First-principles data

Within r²SCAN, Ba3CS in I41/amd is found to have a unit-cell volume (40 atoms) of 1650 Å³.